tetragonal La2Pd5Zn2 (P4/mmm, No. 123)
functional: DFT-r2SCAN
unscreened plasma energy of the conduction electrons: 4.34 eV
lowest plasmon energy: 10.80 eV
plasmonic FOM (−Re ε/Im ε) at 633 nm: 0.06
solar absorptivity of the opaque material: 44 %
luminous transmittance of a 10 nm thick film: 32 %
spectral width of the hyperbolic regime: 0.00 eV

BaSiN2(010)/BiNbO4(010) interface
functional: r2SCAN+rVV10
work of interfacial separation: 1.05 J m⁻²
shortest nearest-neighbor distance across the interface: 2.17 Å
interface dipole potential: -1.75 eV

La5Mg4In (P4/mmm)
functional: DFT-r2SCAN
formation enthalpy: -0.23 eV atom⁻¹

orthorhombic NbRh2Hg (Fmmm, No. 69)
functional: DFT (LDA)
electronic DOS in a window of about ±0.4 eV centered on the Fermi energy: 0.468 states/eV per atom

Y3HfN4 (Cmmm)
functional: DFT-r2SCAN
elastic tensor component C11: 384 GPa
elastic tensor component C12: 95.9 GPa
elastic tensor component C13: 108 GPa
elastic tensor component C22: 409 GPa
elastic tensor component C23: 91.3 GPa
elastic tensor component C33: 384 GPa

tetragonal GaOF (P4_12_12, No. 92)
functional: DFT-r2SCAN
remark: signs depend on the cell's orientation
r41^el: 0.00 pm/V

orthorhombic Si2Se (Cmcm, No. 63), selenium vacancy defect
functional: DFT-HSE06
trap level E_t − E_v (0/-): 0.28 eV
trap depth E_c − E_t (0/-): 0.23 eV

Ta2O3(TeO3)2 (P21/c), Cl on O's site, site 4e at 0.28 0.07 0.91
functional: DFT-HSE06
trap level E_t − E_v (+/-): 3.82 eV
trap depth E_c − E_t (+/-): 0.86 eV